Calculated properties

Crystal, Symmetry, Functional, Result
C4CaO12Zn3, R32, r²SCAN shifted to the HSE06 gap, static refractive index n(0) 1.71; optical dielectric constant 2.94; index of refraction at 589 nm 1.73; birefringence in the long-wavelength limit 0.186; Δn at 589 nm 0.196; reciprocal dispersive power 60
AlBiCl4Te, I-4, r²SCAN shifted to the HSE06 gap+SOC, static refractive index n(0) 2.23; optical dielectric constant 4.98; index of refraction at 589 nm 2.47; birefringence in the long-wavelength limit 0.028; Δn at 589 nm 0.049; direct optical absorption onset E_onset at 1 μm⁻¹ 2.27 eV
GeH2Rb, C2, r²SCAN+rVV10 shifted to the HSE06 gap, static refractive index n(0) 1.93; optical dielectric constant 3.74; index of refraction at 589 nm 2.08; birefringence in the long-wavelength limit 0.285; Δn at 589 nm 0.442; reciprocal dispersive power 6.9
C20H12CuN2O4, P21/c, r²SCAN+rVV10 shifted to the HSE06 gap, static refractive index n(0) 1.76; optical dielectric constant 3.10; index of refraction at 589 nm 1.81; birefringence in the long-wavelength limit 0.288; Δn at 589 nm 0.316; reciprocal dispersive power 21
AlTe, P-3m1, r²SCAN+rVV10 shifted to the HSE06 gap, static refractive index n(0) 2.73; optical dielectric constant 7.44; index of refraction at 589 nm 3.03; birefringence in the long-wavelength limit 0.154; Δn at 589 nm 0.116; direct optical absorption onset E_onset at 1 μm⁻¹ 2.53 eV
olivine-type CaInS4Yb, -, r²SCAN+rVV10 shifted to the HSE06 gap, static refractive index n(0) 2.29; optical dielectric constant 5.25; index of refraction at 589 nm 2.85; birefringence in the long-wavelength limit 0.071; Δn at 589 nm 0.501; direct optical absorption onset E_onset at 1 μm⁻¹ 2.20 eV
F2OTe, Pca21, r²SCAN+rVV10 shifted to the HSE06 gap, static refractive index n(0) 1.83; optical dielectric constant 3.34; index of refraction at 589 nm 1.87; birefringence in the long-wavelength limit 0.111; Δn at 589 nm 0.126; reciprocal dispersive power 27
Co2Ge3O8, C2/m, r²SCAN+U shifted to the HSE06 gap, static refractive index n(0) 1.91; optical dielectric constant 3.64; index of refraction at 589 nm 1.94; birefringence in the long-wavelength limit 0.048; Δn at 589 nm 0.050; reciprocal dispersive power 41
Cu2Se2TeZr, C2/m, r²SCAN shifted to the HSE06 gap, static refractive index n(0) 3.35; optical dielectric constant 11.2; index of refraction at 589 nm 4.19; birefringence in the long-wavelength limit 0.127; Δn at 589 nm 1.160; direct optical absorption onset E_onset at 1 μm⁻¹ 1.03 eV
CaF4Na, C2/m, r²SCAN shifted to the HSE06 gap, static refractive index n(0) 1.74; optical dielectric constant 3.04; index of refraction at 589 nm 2.03; birefringence in the long-wavelength limit 0.897; Δn at 589 nm 1.501; direct optical absorption onset E_onset at 1 μm⁻¹ 2.69 eV
CsIK2O, P4/mmm, r²SCAN+rVV10 shifted to the HSE06 gap, static refractive index n(0) 1.76; optical dielectric constant 3.10; index of refraction at 589 nm 1.82; birefringence in the long-wavelength limit 0.054; Δn at 589 nm 0.002; direct optical absorption onset E_onset at 1 μm⁻¹ 2.22 eV
Ag3CsSe2, P-3m1, r²SCAN+rVV10 shifted to the HSE06 gap, static refractive index n(0) 2.29; optical dielectric constant 5.23; index of refraction at 589 nm 2.46; birefringence in the long-wavelength limit 0.055; Δn at 589 nm 0.108; reciprocal dispersive power 8.8